{"formula": "C18H32Cl2N2O4", "sg": "P-1", "xc": "HSE06", "calculated least direct gap [eV]": 2.63, "calculated band gap with spin-orbit coupling [eV]": 2.63}
{"formula": "Fr2CdFe(CN)6", "sg": "Fm-3m", "xc": "r2SCAN", "nearest neighbours (C–N) [Å]": 1.17, "nearest neighbours (Fe–C) [Å]": 1.88, "nearest neighbours (Cd–N) [Å]": 2.32, "nearest neighbours (Fr–N) [Å]": 3.81}
{"formula": "Ni13Al4Sb2Si2O28", "sg": "C2/m", "xc": "r2SCAN+U", "effective density of valence states at 300 K [per cm³]": 3.8e+20, "distance to the next valence band of its spin [eV]": 0.15, "distance to the valence top of the other spin [eV]": 0.13}
{"formula": "Cr5B6", "sg": "Cmmm", "case": "(081) surface", "xc": "r2SCAN", "work function [eV]": 4.96}
{"formula": "P6/mmm TaB2(0001) on Fm-3m Rh(111)", "xc": "r2SCAN+rVV10", "work of separation [J/m²]": 6.28, "shortest distance across [Å]": 2.44, "contact potential [eV]": -0.318}
{"formula": "Ru2Rh3Pt3", "sg": "Immm", "xc": "r2SCAN", "unscreened plasma energy of free electrons [eV]": 6.86, "least unscreened plasma energy over polarisations [eV]": 6.04, "plasmonic quality −ε1/ε2 at 633 nm": 0.98, "sunlight absorbed by an opaque piece [%]": 18, "daylight through a 10 nm film [%]": 11, "width of hyperbolic range [eV]": 0.00}
{"formula": "Cs4Li4Te3S", "sg": "I4mm", "xc": "DD-r2SCANH", "calculated smallest direct gap [eV]": 3.960}
{"formula": "BrI", "sg": "Cmcm", "case": "(001)-plane biaxial strain: -3%, cell clamped out of plane", "xc": "rev-vdW-DF2", "remark": "doubtful: it relaxed to a cell whose proportions differ from the given one's by over 8%", "calculated smallest direct gap [eV]": 1.228}